Q: What does r2SCAN+rVV10 give for C<sub>4</sub>H<sub>8</sub>CuF<sub>2</sub>N<sub>2</sub>O<sub>2</sub> (space group P2<sub>1</sub>/c, #14)?
A: The Pugh's ductility index (B/G) is 1.73, the longitudinal sound velocity is 3.85 km/s, the shear wave velocity is 2.20 km/s, the mean sound speed is 2.44 km/s, the θ<sub>Debye</sub> is 350 K and the amorphous limit of the lattice thermal conductivity is 1.1 W/m·K.

Q: What does r2SCAN + spin-orbit coupling give for holes in Sr2VN3 (space group C2/c)?
A: The thermopower S with 1e+18 carriers/cm³ at 300 K is 625 μV/K, the thermopower S with 1e+19 carriers/cm³ at 300 K is 428 μV/K, the thermopower S with 1e+20 carriers/cm³ at 300 K is 236 μV/K and the thermopower S with 1e+21 carriers/cm³ at 300 K is 74 μV/K.